Calculated properties

r²SCAN+rVV10 gives O1 Y2 [P6₃mc, #186] a cell volume (6 atoms) of 122.1 Å³.

r²SCAN predicts that Bi8 O27 Rh8 [P-4m2, #115] has a unit cell volume (Z = 1) of 531.9 Å³.

SG4 gives HgAlTlSnBr4 [Cm] a unit cell volume of 483.2 Å³ and a number of formula units Z of 2.

PBE predicts that Ge4 Ni3 Pd1 [Pm, #6] has a cell volume V of 116.6 Å³ and a number of atoms in the cell of 8.